{"compound": "orthorhombic InBr(010)/orthorhombic Ba₂ZnSb₂(010)", "method": "r2SCAN+rVV10", "W_sep [J m-2]": 0.51, "shortest distance across the interface [Å]": 3.05, "interface dipole Δ [eV]": 0.80}
{"compound": "face-centered cubic Al(111)/orthorhombic Ta₃S₂(010)", "method": "r2SCAN+rVV10", "W_sep [J m-2]": 0.565, "shortest distance across the interface [Å]": 2.43, "contact potential difference V_CPD [eV]": -0.766}
{"compound": "tetragonal BiOF(001)/monoclinic Ga₂Se₃(010)", "method": "r2SCAN+rVV10", "W_sep [J m-2]": 0.504, "shortest distance across the interface [Å]": 1.93, "interface dipole Δ [eV]": -1.08}
{"compound": "M-LiTa₃O₈(110)/orthorhombic Ca₂Si(001)", "method": "r2SCAN+rVV10", "W_sep [J m-2]": 1.47, "shortest distance across the interface [Å]": 2.25}
{"compound": "L12 NbRh₃(111)/rhombohedral MgB₉N(0001)", "method": "r2SCAN+rVV10", "remark": "this method failed a lab check: work of separation", "W_sep [J m-2]": 5.59}
{"compound": "rhombohedral Al₂O₃(01-12)/orthorhombic AlGaN₂(010) [wurtzite (10-10)]", "method": "r2SCAN+rVV10", "W_sep [J m-2]": 1.26, "shortest distance across the interface [Å]": 1.94, "interface dipole Δ [eV]": -0.15}
{"compound": "trigonal GeO₂(10-10)/cubic AlP(110)", "method": "r2SCAN+rVV10", "W_sep [J m-2]": 2.02, "shortest distance across the interface [Å]": 1.68, "interface dipole Δ [eV]": 0.47}
{"compound": "rhombohedral NaScO₂(0001)/hexagonal MoS₂(0001)", "method": "r2SCAN+rVV10", "W_sep [J m-2]": 0.419, "shortest distance across the interface [Å]": 2.98, "interface dipole Δ [eV]": -2.34}
{"compound": "L12 NbRh₃(100)/trigonal Mg₃Sb₂(0001)", "method": "r2SCAN+rVV10", "remark": "this method failed a lab check: work of separation", "W_sep [J m-2]": 3.05}
{"compound": "hexagonal Ti(10-10)/B1 MgO(100)", "method": "r2SCAN+rVV10", "remark": "this method failed a lab check: work of separation", "W_sep [J m-2]": 1.77}
{"compound": "orthorhombic Na₂S₅(110)/cubic BaSnO₃(110)", "method": "r2SCAN+rVV10", "W_sep [J m-2]": 0.675, "shortest distance across the interface [Å]": 2.29, "interface dipole Δ [eV]": -0.659}
{"compound": "Fm-3m MgO(100) on F-43m CdTe(110), fit 2", "method": "r2SCAN+rVV10", "W_sep [J m-2]": 0.232, "shortest distance across the interface [Å]": 3.18, "interface dipole Δ [eV]": -0.219}
{"compound": "rhombohedral LiPb(01-12)/cubic ScNiSb(110)", "method": "r2SCAN+rVV10", "remark": "this method failed a lab check: work of separation", "W_sep [J m-2]": 1.53}
{"compound": "I4/mmm Ba2HfS4(001) on R-3c Ga2O3(10-11)", "method": "r2SCAN+rVV10", "W_sep [J m-2]": 0.918, "shortest distance across the interface [Å]": 2.27, "interface dipole Δ [eV]": -2.80}
{"compound": "P63/mcm Hf5Ge3(0001) on Fm-3m Be2C(111)", "method": "r2SCAN+rVV10", "remark": "this method failed a lab check: work of separation", "W_sep [J m-2]": 1.86}
{"compound": "trigonal Ta₂C(10-10)/rock-salt PbPo(100)", "method": "r2SCAN+rVV10", "remark": "this method failed a lab check: work of separation", "W_sep [J m-2]": 2.33}